r²SCAN+rVV10, harmonic gives cubic Th3Sb2As2 (space group I2_13) a root-mean-square displacement of Sb along one axis at 298 K by r2SCAN with dispersion forces of 0.0765 Å.